monoclinic Na2CdUSe4 (P2/m) / r2SCAN+rVV10 / atomic volume 25 Å^3/atom
K5LiO2S (P4/mmm) / r2SCAN+rVV10 shifted to the HSE06 gap / static refractive index n(0) 1.68 / ε_inf 2.82 / 589 nm refractive index 1.75 / birefringence Δn at long wavelengths 0.011 / birefringence Δn at 589 nm 0.016 / direct optical absorption onset E_onset at 1 μm⁻¹ 2.81 eV